Computed values

Task: estimate the r2SCAN meta-GGA result for TiRh2Zn (Fm-3m, No. 225).
Answer: DOS at the Fermi level 0.11 per eV per atom